## Ti₃Zr₂Si₄ (P2₁/c)
r²SCAN results
ΔH_f: -0.96 eV atom⁻¹